Computed values

Ni₃Sn₄ alloyed with Au at 1 of 9 Ni positions and Sb at 1 of 12 Sn positions | r2SCAN | volume change on forming from the elements -11.7 % | heat of formation -0.224 eV/atom | energy above competing phases 0.016 eV/atom
VCr₁₄Mn (Cmmm) | r2SCAN | energy above hull 19 meV/atom | cohesive energy 3.55 eV/atom | states at Fermi level 0.17 per eV per atom | unenhanced Sommerfeld coefficient 6.6 mJ/(mol K²) | density 6.64 g/cm³
Sc₄O₃N (Pm-3m) | r2SCAN | energy above hull 46 meV/atom | cohesive energy 6.62 eV/atom | states at Fermi level 0.33 per eV per atom | unenhanced Sommerfeld coefficient 6.16 mJ/(mol K²) | density 4.55 g/cm³
Cs₂K₂RuO₄ (C2/m) | r2SCAN | isochoric heat capacity (50 K) 75.6 J/(mol K) | isochoric heat capacity (100 K) 130.5 J/(mol K) | isochoric heat capacity (200 K) 176.4 J/(mol K) | isochoric heat capacity (298 K) 197.1 J/(mol K) | isochoric heat capacity (600 K) 216.0 J/(mol K) | isochoric heat capacity (1000 K) 221.4 J/(mol K)